{"compound": "tetragonal NiTaWO6", "space_group": "P4_2nm", "system": "Vac_O (q = 0)", "method": "DFT-r2SCAN", "change of the net moment by a vacancy [μB]": 0.35}